First-principles data

With PET-OMat-S (machine-learned potential), we obtain for AlInSe3 (P63/mmc) a unit cell volume (10 atoms) of 250.1 Å³.

Calculations on In5PdY3 (P-62m) with r2SCAN-L yield a cell volume V of 217.5 Å³, a number of formula units Z of 1 and a volume per atom of 24.16 Å³.

With DFT-r2SCAN, we obtain for Pt3Rh3Mn2 (Pmmm) a volume of the conventional unit cell (Z = 1) of 114.7 Å³.

Calculations on Cs2PtF6 (Fm-3m) with SCAN yield a unit-cell volume of 731.7 Å³ and a number of atoms in the cell of 36.